crystal, space group, theory, γ [mJ/(mol K²)]
cubic CoHfInNi, F-43m, PBEsol+DMFT, 16.392
orthorhombic PdTa2, Fmmm, PBEsol+DMFT, 5.289